{"formula": "amorphous SiAlMgBOxNy (Si:Al:Mg:B = 61:15:13:11, O:N = 39:61)", "xc": "r2SCAN+rVV10", "remark": "a learned potential made the glass", "site-averaged Al Born charge [e]": 2.74, "site-averaged B Born charge [e]": 2.00, "site-averaged Mg Born charge [e]": 2.09, "site-averaged N Born charge [e]": -2.25, "site-averaged O Born charge [e]": -1.93, "site-averaged Si Born charge [e]": 3.16}
{"formula": "amorphous La0.38Ti0.33Hf0.29O1.81", "xc": "r2SCAN+rVV10", "remark": "a learned potential made the glass", "site-averaged Hf Born charge [e]": 4.91, "site-averaged La Born charge [e]": 4.30, "site-averaged O Born charge [e]": -2.52, "site-averaged Ti Born charge [e]": 4.55}
{"formula": "amorphous As0.37Te0.4Se0.23", "xc": "r2SCAN+rVV10", "remark": "a learned potential made the glass", "site-averaged As Born charge [e]": 1.26, "site-averaged Se Born charge [e]": -1.45, "site-averaged Te Born charge [e]": -0.35}
{"formula": "amorphous Ge0.12As0.15Te0.1Se0.63", "xc": "r2SCAN+rVV10", "remark": "a learned potential made the glass", "site-averaged As Born charge [e]": 1.74, "site-averaged Ge Born charge [e]": 2.49, "site-averaged Se Born charge [e]": -0.97, "site-averaged Te Born charge [e]": 0.68}
{"formula": "amorphous Sb33Ag11S39Te17", "xc": "r2SCAN+rVV10", "remark": "a learned potential made the glass", "site-averaged Ag Born charge [e]": 1.02, "site-averaged S Born charge [e]": -2.42, "site-averaged Sb Born charge [e]": 3.40, "site-averaged Te Born charge [e]": -1.72}
{"formula": "amorphous Al0.51Hf0.49O1.745", "xc": "r2SCAN+rVV10", "remark": "a learned potential made the glass", "site-averaged Al Born charge [e]": 2.94, "site-averaged Hf Born charge [e]": 4.73, "site-averaged O Born charge [e]": -2.19}